DFT results

* GdCoSi (P4/nmm): r2SCAN square root of the per-axis mean-square displacement (MSD) of Gd at 0 K 0.033 Å, square root of the per-axis mean-square displacement (MSD) of Co at 0 K 0.038 Å, square root of the per-axis mean-square displacement (MSD) of Si at 0 K 0.047 Å
* ordered Mg$_{0.25}$Cd$_{0.75}$O (Pmmm): r2SCAN square root of the per-axis mean-square displacement (MSD) of Mg at 0 K 0.058 Å, square root of the per-axis mean-square displacement (MSD) of Cd at 0 K 0.036 Å, square root of the per-axis mean-square displacement (MSD) of O at 0 K 0.061 Å
* SrCu$_{2}$(BO$_{3}$)$_{2}$ (I-42m): r2SCAN square root of the per-axis mean-square displacement (MSD) of Sr at 0 K 0.042 Å, square root of the per-axis mean-square displacement (MSD) of Cu at 0 K 0.045 Å, square root of the per-axis mean-square displacement (MSD) of B at 0 K 0.055 Å, square root of the per-axis mean-square displacement (MSD) of O at 0 K 0.063 Å
* SrAgF4 (I4/mcm): r2SCAN square root of the per-axis mean-square displacement (MSD) of Ag at 0 K 0.040 Å, square root of the per-axis mean-square displacement (MSD) of Sr at 0 K 0.041 Å, square root of the per-axis mean-square displacement (MSD) of F at 0 K 0.068 Å
* YH$_{2}$Br (P-3m1): r2SCAN+rVV10 square root of the per-axis mean-square displacement (MSD) of Y at 0 K 0.037 Å, square root of the per-axis mean-square displacement (MSD) of H at 0 K 0.136 Å, square root of the per-axis mean-square displacement (MSD) of Br at 0 K 0.044 Å
* Ca(PF6)F (P-1): r2SCAN square root of the per-axis mean-square displacement (MSD) of Ca at 0 K 0.051 Å, square root of the per-axis mean-square displacement (MSD) of P at 0 K 0.044 Å, square root of the per-axis mean-square displacement (MSD) of F at 0 K 0.065 Å
* Ho(SeO$_{3}$)F (P2$_{1}$/c): r2SCAN square root of the per-axis mean-square displacement (MSD) of Ho at 0 K 0.031 Å, square root of the per-axis mean-square displacement (MSD) of Se at 0 K 0.037 Å, square root of the per-axis mean-square displacement (MSD) of O at 0 K 0.060 Å, square root of the per-axis mean-square displacement (MSD) of F at 0 K 0.062 Å
* CoFeF$_{4}$ (P2$_{1}$/c): r2SCAN+U square root of the per-axis mean-square displacement (MSD) of Co at 0 K 0.041 Å, square root of the per-axis mean-square displacement (MSD) of Fe at 0 K 0.043 Å, square root of the per-axis mean-square displacement (MSD) of F at 0 K 0.064 Å